First-principles data

Crystal, Space group, Theory, Remark, Top optical phonon [cm⁻¹]
In5Ga3P4As4, "R3m, No. 160", PET-MAD-S 1.6 (machine-learned potential), without LO-TO splitting, 350